Q: What does r2SCAN+rVV10 with HSE06 band edges give for a praseodymium-on-cadmium substitution (PrCd) in Cu2CdGeTe2Se2 (Fmm2, orthorhombic) (under the most favorable growth conditions for the defect)?
A: The defect formation energy ΔHD,q (q = +1, EF = EV) is 1.28 eV and the defect formation energy ΔHD,q (q = 0, EF = EV) is 1.87 eV.

Q: What does r2SCAN with HSE06 band edges give for the germanium self-interstitial (Ge_i) in Mg2GeO4 (magnesium orthogermanate) (Imma, orthorhombic) (under the most favorable growth conditions for the defect) (remark: further charges may be stable)?
A: The defect formation energy ΔHD,q (q = +4, EF = EV) is -8.08 eV, the defect formation energy ΔHD,q (q = +3, EF = EV) is -4.42 eV, the defect formation energy ΔHD,q (q = +2, EF = EV) is -1.37 eV, the defect formation energy ΔHD,q (q = +1, EF = EV) is 3.24 eV and the defect formation energy ΔHD,q (q = 0, EF = EV) is 6.83 eV.